DFT results

formula & space group & functional & result \\
\hline
HfTi2O6 & P21/c & HSE06 & cell volume V (36 atoms) 410.8 Å³; volume per atom 11.41 Å³ \\
Y₄HfCN₄ & I4/m & PET-OMat-S (machine-learned potential) & cell volume V 285.8 Å³; number of formula units Z 2; volume per atom 14.29 Å³ \\
hcp ruthenium metal & P6₃/mmc & EAM (force field) & cell volume V (2 atoms) 27.16 Å³ \\
RuPtGeSi & P2₁ & PET-OMat-S (machine-learned potential) & cell volume V 115.1 Å³; number of atoms in the cell 8 \\
SrB2O3F2 & P31m & r²SCAN & cell volume V (8 atoms) 78.72 Å³; volume per atom 9.840 Å³ \\
ZnCdSn3O8 & Cm & HSE06 & cell volume V 339.2 Å³; number of formula units Z 2 \\
Zr₃Ni₁₂Ga & P4/mmm & r²SCAN & cell volume V (16 atoms) 197.8 Å³ \\
C10H8As3O6V & C2 & rVV10 & cell volume V 728.0 Å³; number of atoms in the cell 56; volume per atom 13.00 Å³ \\
AgPtAl₂O₄ & P2/m & r²SCAN & cell volume V (8 atoms) 85.76 Å³ \\
K₂Pd & P6/mmm & AM05 & cell volume V 87.36 Å³; number of atoms in the cell 3 \\
GaAlO₃ & R3̄ & LDA & cell volume V (hexagonal axes, Z = 6) 267.4 Å³; volume per atom 8.913 Å³ \\
MnReO₅ & I4̄ & r²SCAN & cell volume V 760.5 Å³; number of formula units Z 8; volume per atom 13.58 Å³ \\
AlGa₃N₂PAs & Cm & r²SCAN & cell volume V (16 atoms) 252.0 Å³; volume per atom 15.75 Å³ \\
Ca2SnO4 & Pbam & SevenNet-0 (machine-learned potential) & cell volume V (14 atoms) 189.0 Å³; volume per atom 13.50 Å³ \\
ScMgGaAl & Pmmm & r²SCAN & cell volume V (Z = 1) 72.80 Å³; volume per atom 18.20 Å³ \\
Gd₂FeI₂ & R3̄m & r²SCAN+rVV10 & cell volume V (hexagonal axes, Z = 3) 468.3 Å³ \\
polydymite (trinickel tetrasulfide) & - & optB86b-vdW & cell volume V (56 atoms) 831.0 Å³ \\
Hf₂NbCN₂ & P3̄m1 & SevenNet-0 (machine-learned potential) & cell volume V 70.67 Å³; number of atoms in the cell 6 \\
Li2GeMoO6 & R-3 & PBEsol & cell volume V (hexagonal axes) 284.9 Å³; number of formula units Z 3; volume per atom 9.495 Å³ \\
Zn₃Se₂Cl₂ & P4̄m2 & HSE06 & cell volume V (Z = 4) 709.8 Å³ \\
C₁₃H₁₃ClN₂O & P1̄ & r²SCAN+rVV10 & cell volume V 544.8 Å³; number of formula units Z 2 \\
face-centered cubic metallic lithium & - & PET-OMAD-S (machine-learned potential) & cell volume V (4 atoms) 80.89 Å³ \\
Mg₂Ag₂Au₅ & P1̄ & r²SCAN & cell volume V (Z = 1) 156.6 Å³ \\
KNaHOCl & Pm & MACE-MPA-0 (machine-learned potential) & cell volume V (10 atoms) 191.4 Å³; volume per atom 19.14 Å³ \\